First-principles data

With HISS, we obtain for Al₂Cu₄Y(101) surface [No. 139] (d_slab = 4.0 Å) (remark: doubtful: it includes the strain energy of another functional's geometry) a surface energy of 1.5 J m-2.

With r2SCAN+U, we obtain for Co₃O₆Y [No. 12] an rms atomic displacement of yttrium per Cartesian direction at 0 K of 0.036 Å, an rms atomic displacement of cobalt per Cartesian direction at 0 K of 0.032 Å and an rms atomic displacement of oxygen per Cartesian direction at 0 K of 0.048 Å.